compound & space group & functional & remark & result \\
\hline
CoCeB4 & P4/mmm & r2SCAN & - & total magnetic moment 0.5 μB/formula unit \\
ReMoS4 & P-6m2 & r2SCAN+rVV10 & another spin order may be lower & magnetic moment 0.93 μB/formula unit \\
CrTmGe & P-6 & r2SCAN & 4f moments left out; the magnetic order is undecided & total spin moment 0.00 μB per formula unit \\
NiPSe3 & C2/m & r2SCAN+rVV10 & - & net moment 0.00 μB per formula unit \\
HfY8N8F2 & R3m & r2SCAN+rVV10 & - & total magnetic moment per formula unit 0.00 μB \\
PdCu3KO6 & R-3m & r2SCAN & the magnetic order is undecided & magnetic moment 2.00 μB per formula unit \\
ReScMgN4 & Cmcm & r2SCAN & - & net moment 0.00 μB/formula unit \\
AlZnEuP2 & P2/m & PBEsol & another spin order may be lower & magnetic moment 6.99 μB per formula unit \\
PdCdCs2Br6 & Fm-3m & r2SCAN & - & net magnetic moment 0.00 μB/formula unit \\
Cs2SbBr6 & Fm-3m & vdW-DF-cx & - & net moment 0.00 μB/formula unit \\
Li4MgSb2 & R3m & r2SCAN+rVV10 & - & total spin moment per formula unit 0.00 μB \\
PdSc4Ge3O14 & R-3m & r2SCAN & - & net moment per formula unit 0.00 μB \\
FeCoGeSi & P21 & r2SCAN & - & net moment 1.4 μB per formula unit \\
Na4PuO4(OH)3·2H2O & P-1 & r2SCAN+U & - & magnetic moment 1.00 μB per formula unit \\
ZrB6 & Pm-3m & r2SCAN & - & magnetic moment 0.00 μB per formula unit \\
vysotskite (PdS) & - & r2SCAN & - & total spin moment per formula unit 0.00 μB \\
Ni9O8F2 & R-3m & r2SCAN+U & the magnetic order is undecided & total spin moment 2.00 μB per formula unit \\
Os4Re4Nb7Ta5 & Pmmm & r2SCAN & - & net moment 0.00 μB/formula unit \\
Ni2PtCoCu4 & P4/mmm & PBE & another spin order may be lower & net magnetic moment per formula unit 2.61 μB \\
L12 PtFe3 & - & LDA & in its own antiferromagnetic order & net moment 0.00 μB per formula unit \\
Zr2CaLi2N4 & R-3m & r2SCAN & - & net magnetic moment per formula unit 0.00 μB \\
CaCs2H2Cl2 & I4/mmm & HSE06 & - & net moment per formula unit 0.00 μB \\
monoclinic VInO4 & C2/m & r2SCAN+rVV10 & - & net moment 0.00 μB/formula unit \\
CuCd2InS4 & I-4 & r2SCAN & - & net moment 0.00 μB/formula unit \\